Compound, Symmetry, Functional, Result
cubic BaO3V, No. 221, r²SCAN, unit-cell volume 61.09 Å³; number of atoms in the cell 5; volume per atom 12.22 Å³
orthorhombic CuLuOS, No. 67, HSE, volume of the conventional unit cell (16 atoms) 252.1 Å³
rhombohedral LuMg2NbO6, No. 146, SevenNet-0 (machine-learned potential), "unit-cell volume (hexagonal axes, 30 atoms) 353.8 Å³"
D022 TiAl3, I4/mmm, GGA-PBE, unit cell volume (Z = 2) 127.4 Å³; volume per atom 15.92 Å³
tetragonal caesium superoxide, -, revPBE, unit cell volume 158.6 Å³; number of atoms in the cell 6
rhombohedral N8O2Sc2Zr7, No. 166, r²SCAN, "conventional cell volume (hexagonal axes, Z = 3) 683.4 Å³"
tetragonal AsCaLi, No. 129, r²SCAN+rVV10, cell volume V (6 atoms) 122.9 Å³
rhombohedral AsLi8Sn, No. 166, GGA-PBE, unit cell volume (hexagonal axes) 1031 Å³; number of formula units Z 6; volume per atom 17.19 Å³
rhombohedral As2GeSe4, No. 166, r²SCAN+rVV10, cell volume (hexagonal axes) 476.3 Å³; number of atoms in the cell 21
tetragonal CoCuIn8Pd2, No. 139, HSE12s, unit cell volume 503.8 Å³; number of atoms in the cell 24
Ti3TaNb2C6, P-6m2, PET-OMat-S (machine-learned potential), unit cell volume 142.8 Å³; number of formula units Z 1
CuInF4, C2/m, DFT-LDA, cell volume 156.3 Å³; number of atoms in the cell 12
Mo5B6, Cmmm, GGA-PBEsol, cell volume 214.0 Å³; number of formula units Z 2; volume per atom 9.727 Å³
Mg2SiGe2, Cm, GGA-PBEsol, unit-cell volume (Z = 4) 416.6 Å³
cubic Al2Ge2O7, No. 227, MACE-MPA-0 (machine-learned potential), cell volume 828.9 Å³; number of formula units Z 8
monoclinic Al2SSeTe, No. 9, B1WC, unit cell volume (20 atoms) 523.6 Å³